Computed values

With PET-OMAD-S (machine-learned potential), we obtain for Zr3Pd4As4 in No. 121 a lowest zone-center optical phonon frequency (negative if imaginary) of 66.26 cm-1.